[r2SCAN+rVV10] K3NaU3S8 (R-3m): unit cell volume (hexagonal axes, Z = 3) = 1231 Å³
[PET-OMat-S (machine-learned potential)] BaS3Ta (P6_3/mmc, hexagonal): unit cell volume (10 atoms) = 243.3 Å³, volume per atom = 24.33 Å³
[PBEsol] HfN4Ti3 (Pmm2, orthorhombic): unit cell volume = 78.89 Å³, number of formula units Z = 1
[SevenNet-l3i5+D3(BJ) (machine-learned potential)] InGa3O6 (R3): unit cell volume (hexagonal axes) = 318.7 Å³, number of atoms in the cell = 30
[r²SCAN] AlSc2N3 (P-3m1): unit cell volume (6 atoms) = 62.35 Å³
[r²SCAN] B2La2N2RhRu (P-4m2, tetragonal): unit cell volume = 112.3 Å³, number of formula units Z = 1, volume per atom = 14.04 Å³
[PBE] Al2CTe (R3m, rhombohedral): unit cell volume (hexagonal axes, 12 atoms) = 235.3 Å³
[r²SCAN] FeLiSb (F-43m, cubic): unit cell volume = 232.9 Å³, number of atoms in the cell = 12
[AM05] In2Ru3W (P4/mmm, tetragonal): unit cell volume (6 atoms) = 93.25 Å³
[r²SCAN] ZrFe4Zn (F-43m): unit cell volume (24 atoms) = 330.2 Å³
[PBE] InN4Sc2Y (P4/mmm, tetragonal): unit cell volume = 102.2 Å³, number of atoms in the cell = 8
[GFN1-xTB (tight binding)] B1 InN: unit cell volume (Z = 4) = 114.9 Å³, volume per atom = 14.36 Å³
[PBE] C6Mn2Tb3 (P6_3/m, hexagonal): unit cell volume (Z = 2) = 284.9 Å³, volume per atom = 12.95 Å³
[PBEsol] YbH4As2 (I41/amd): unit cell volume (28 atoms) = 467.5 Å³
[LDA] S2Ti (P2_1/c, monoclinic): unit cell volume (Z = 4) = 200.9 Å³
[r2SCAN+D3(BJ)] Ca3GeO (Imma, orthorhombic): unit cell volume = 409.5 Å³, number of atoms in the cell = 20